Calculated properties

compound & space group & case & functional & result \\
\hline
CdHgSe4Zn2 & P-42m & - & HSE & softest optical mode frequency at q = 0 (negative if unstable) 35.18 cm⁻¹ \\
Ca2LaMoNO5 (110) surface & Cmc2_1 & - & r²SCAN & surface ionization energy 5.56 eV \\
β-copper thiocyanate & P6_3mc & oxygen-on-nitrogen substitution (O_N) & HSE & donor level (+1/0) above Ev 0.76 eV; donor level (+1/0) below Ec 2.44 eV; acceptor level (0/−1) above Ev 1.65 eV; acceptor level (0/−1) below Ec 1.54 eV \\
Ti2C & R-3m & - & HSEsol & calculated band-gap energy 0.00 eV \\
Ge3O14SiY4 & Pm & - & GGA-PBEsol & ΔHf -2.81 eV atom⁻¹ \\
HgZnTe2 & P-4m2 & interstitial Te & HSE & donor level (+1/0) above Ev 0.36 eV; donor level (+1/0) below Ec 0.61 eV \\
Cd3S3SeTeZn2 & Cm & - & GGA-PBEsol & ΔHf -0.60 eV atom⁻¹ \\
GeOsSc & P-62m & - & r²SCAN & bulk resistivity times mean free path along the axis where the product is largest 326 ×10⁻¹⁶ Ω m² \\